First-principles data

Crystal	Symmetry	Functional	Result
Li2CaO2	Pnma	r2SCAN	conventional cell volume 198.4 Å³; number of formula units Z 4; volume per atom 9.920 Å³
Cd2Zn3Se5	I-4m2	PET-OMat-S (machine-learned potential)	unit cell volume 520.1 Å³; number of atoms in the cell 20
Zn2SeTe	I-42d	r2SCAN	conventional cell volume 408.3 Å³; number of formula units Z 4
Ba2CaCoFe2F14	C2/c	r²SCAN+U	conventional cell volume (80 atoms) 1090 Å³
TiVC	I-42d	PBEsol	unit cell volume 282.5 Å³; number of atoms in the cell 24
Sr2CaMgF8	I4/mmm	LDA	unit cell volume 317.6 Å³; number of formula units Z 2
SiSn	Fm-3m	PET-OMAD-S (machine-learned potential)	unit cell volume 173.2 Å³; number of formula units Z 4; volume per atom 21.65 Å³
InSc3O6	Cm	PBE	cell volume (Z = 2) 273.0 Å³; volume per atom 13.65 Å³
Rb3PuO4	P2/c	r2SCAN	volume of the conventional unit cell 318.6 Å³; number of atoms in the cell 16
MoRuNi	C2/m	PBEsol	unit cell volume (12 atoms) 157.0 Å³; volume per atom 13.09 Å³
Sn2GeSi6C	Cm	r2SCAN	volume of the unit cell 416.7 Å³; number of formula units Z 2
AgHg2InSe2S2	Fmm2	BEEF-vdW	volume of the unit cell 921.4 Å³; number of atoms in the cell 32; volume per atom 28.79 Å³
MgCo3In2	P4/mmm	r2SCAN	volume of the conventional unit cell (Z = 1) 91.44 Å³; volume per atom 15.24 Å³
neodymium dititanate (Nd2Ti2O7)	Fd-3m	r2SCAN	unit-cell volume (88 atoms) 1101 Å³
In5P3Sb2	C2	PBEsol	unit cell volume 573.7 Å³; number of atoms in the cell 20
GaNbMoO7	Cc	r²SCAN+rVV10	cell volume V 452.8 Å³; number of formula units Z 4
Tl2SeBr6	I4/m	r2SCAN	volume of the conventional unit cell (Z = 2) 571.5 Å³
FrRb2Ag3Bi2	R-3m	rMS-RPBEl	cell volume V (hexagonal axes, 24 atoms) 944.4 Å³
CaAg8Zn4	I4/mmm	r2SCAN	volume of the conventional unit cell (Z = 2) 452.1 Å³
HgHfN2	P3m1	PBEsol	cell volume 55.13 Å³; number of formula units Z 1; volume per atom 13.78 Å³
yttrium disulfide (YS2)	P2_1/c	r2SCAN	volume of the conventional unit cell (Z = 4) 242.5 Å³
Li3Cu3NAs	Pmmm	PBE	unit cell volume (8 atoms) 163.3 Å³
InGa3O6	Cm	r2SCAN	conventional cell volume 233.6 Å³; number of atoms in the cell 20
Rb4NaH5	R-3m	BLYP	conventional cell volume (hexagonal axes) 773.3 Å³; number of atoms in the cell 30